| crystal | theory | remark | result |
|---|---|---|---|
| hexagonal BeO(10-10)/delafossite CuCrO2(1-102) interface, coincidence cell 4 | r2SCAN+rVV10 | - | work of separation (WoS) 0.802 J/m²; minimum atom–atom distance between film and substrate 1.68 Å; interfacial dipole energy 0.0594 eV |
| cubic LaPb3(110)/α-Al(110) interface | r2SCAN+rVV10 | - | work of separation (WoS) 1.49 J/m²; minimum atom–atom distance between film and substrate 2.82 Å; work function difference (LaPb3 minus Al) -0.915 eV |
| bilayer Sb2Te3 | r2SCAN+rVV10 | this method failed a lab check: work of separation | reversible work of separation per unit interface area 0.323 J/m² |
| tetragonal FeNi(001)/cubic ZrMo2(100) interface | r2SCAN+rVV10 | - | work of separation (WoS) 4.45 J/m²; minimum atom–atom distance between film and substrate 2.46 Å; work function difference (FeNi minus ZrMo2) 1.08 eV |